Calculated properties

Task: estimate the r2SCAN+U shifted to the HSE06 gap result for Cs2Co3ScF12 (P-1, No. 2).
Answer: refractive index n (λ → ∞) 1.59, electronic contribution to the dielectric constant 2.53, refractive index at 589 nm 1.59, birefringence in the long-wavelength limit 0.140, Δn at 589 nm 0.183 and threshold energy for direct absorption of 1 per micrometer 1.43 eV

Task: estimate the r2SCAN shifted to the HSE06 gap result for Cu2O(SO4) (copper oxysulfate) (C2/m, No. 12).
Answer: refractive index n (λ → ∞) 1.86, electronic contribution to the dielectric constant 3.44, refractive index at 589 nm 1.92, birefringence in the long-wavelength limit 0.127, Δn at 589 nm 0.144 and V-number 15
In the lab, it shows a refractive index of 1.82 (dolerophanite, at 589 nm, middle principal value).